Simulation summary

r²SCAN gives As2LaP (Pm, monoclinic) a band centre from the Fermi level (filled shells, As 4p) of -3.19 eV, an electrons per atom (filled shells, P 3p) of 3.7 and a band centre from the Fermi level (filled shells, P 3p) of -2.10 eV.
r2SCAN+rVV10 gives Rb2Mg3SnAs4 (Cm) a band centre from the Fermi level (filled shells, As 4s) of -10.05 eV, an electrons per atom (filled shells, As 4p) of 4.5 and a band centre from the Fermi level (filled shells, As 4p) of -1.82 eV.
r²SCAN gives Na4Np3S8V (R-3m, rhombohedral) a band centre from the Fermi level (filled shells, S 3p) of -3.18 eV.
r²SCAN predicts that AsNbSi (P4/nmm, tetragonal) has a band centre from the Fermi level (filled shells, As 4p) of -3.72 eV.